compound; space group; theory; remark; result
tetragonal AuOSc2Ti; P4/mmm, tetragonal; r²SCAN; -; unit cell volume (Z = 1) 78.15 Å³
tetragonal MgNiP; P4/nmm, tetragonal; MACE-MPA-0 (machine-learned potential); -; unit cell volume (Z = 2) 85.42 Å³
tetragonal Bi3BrO4; P4/mmm, tetragonal; PBEsol; -; "unit cell volume (8 atoms) 142.2 Å³; volume per atom 17.77 Å³"
LaPdAs; P63/mmc; HSE06; -; "unit cell volume 133.7 Å³; number of atoms in the cell 6"
monoclinic Br6TlV; C2/m, monoclinic; rev-vdW-DF2; -; "unit cell volume 513.9 Å³; number of atoms in the cell 16"
L12 triiron aluminide; -; r²SCAN; -; "unit cell volume 48.26 Å³; number of atoms in the cell 4"
tetragonal Ag6CaGe2; P4/mmm, tetragonal; r²SCAN; -; unit cell volume (Z = 1) 171.7 Å³
tetragonal ordered Si0.25Ge0.75O2; P-4, tetragonal; r²SCAN50; -; "unit cell volume 189.5 Å³; number of atoms in the cell 12"
NaAg2EuTe4; I4mm; r²SCAN+rVV10; -; "unit cell volume 434.6 Å³; number of formula units Z 2; volume per atom 27.16 Å³"
orthorhombic KNZn; Cmcm, orthorhombic; r²SCAN; -; "unit cell volume 293.6 Å³; number of atoms in the cell 12"
monoclinic Ba2S3Se5Ta4; Cm, monoclinic; r²SCAN+rVV10; -; "unit cell volume 660.0 Å³; number of formula units Z 2; volume per atom 23.57 Å³"
rhombohedral LiLu2Te4; R-3m, rhombohedral; r²SCAN+rVV10; -; "unit cell volume (hexagonal axes) 635.5 Å³; number of formula units Z 3"
tetragonal C2MoTa; P4/mmm, tetragonal; SevenNet-0 (machine-learned potential); -; "unit cell volume 43.69 Å³; number of formula units Z 1"
NdRhSn; P-62m; r²SCAN; -; unit cell volume (Z = 3) 200.1 Å³
Sc3PtGa2Al3; P-62m; PBEsol; -; "unit cell volume 156.1 Å³; number of formula units Z 1"
triclinic CdMgSSeTe2Zn2; P1, triclinic; MACE-MPA-0+D3(BJ) (machine-learned potential); -; "unit cell volume 430.6 Å³; number of formula units Z 2"
CuPt-ordered GaInP2; -; LDA; -; "unit cell volume (hexagonal axes) 267.4 Å³; number of formula units Z 3"
rhombohedral F6FeK; R-3, rhombohedral; PET-OMat-S (machine-learned potential); -; unit cell volume (hexagonal axes, Z = 3) 365.5 Å³
triclinic Al7BO28TiV7; P1, triclinic; HSE06; -; unit cell volume (Z = 1) 488.0 Å³
trigonal Cl6LiRb2Ti; P-3m1, trigonal; r²SCAN; -; "unit cell volume 259.4 Å³; number of formula units Z 1"
tetragonal SrHfO3; I4/mcm; r²SCAN; -; unit cell volume (Z = 4) 271.7 Å³
HfRhNiSn; F-43m; SevenNet-0 (machine-learned potential); -; unit cell volume (16 atoms) 264.3 Å³
tetragonal NbNi2Rh; P4/mmm, tetragonal; HSE06; -; "unit cell volume (Z = 1) 51.01 Å³; volume per atom 12.75 Å³"
ScPtCo2; P4/mmm; HSE06; -; "unit cell volume 58.65 Å³; number of formula units Z 1"
triclinic AuBiO8W2; P-1, triclinic; PBEsol; -; "unit cell volume (Z = 1) 166.4 Å³; volume per atom 13.87 Å³"
orthorhombic Mg2Se3Sn; Immm, orthorhombic; PBE; -; "unit cell volume 282.2 Å³; number of formula units Z 2"
cubic Cl6Cs2Ta; Fm-3m, cubic; r²SCAN; -; "unit cell volume 1133 Å³; number of atoms in the cell 36"
LiNbO3-type magnesium metastannate; -; r²SCAN; -; "unit cell volume (hexagonal axes) 333.6 Å³; number of formula units Z 6"
cubic lithium tetracyanoborate; P-43m, cubic; HSE06; -; unit cell volume (10 atoms) 166.7 Å³
IrPt3; P4/nmm; PET-OMat-S (machine-learned potential); -; unit cell volume (8 atoms) 122.7 Å³
tetragonal C2MgN2Ti3; P4/mmm, tetragonal; r²SCAN; -; "unit cell volume 79.04 Å³; number of atoms in the cell 8"
tetragonal B2Fe2Pt; P4/mbm, tetragonal; r²SCAN; doubtful; "unit cell volume 100.1 Å³; number of formula units Z 2; volume per atom 10.01 Å³"